DFT results

r²SCAN gives Al$_{8}$MgPd$_{6}$ [R-3] a CIE L* of 76, a CIELAB a* of -5, a b* of 10 and a CIELAB chroma C* of 11.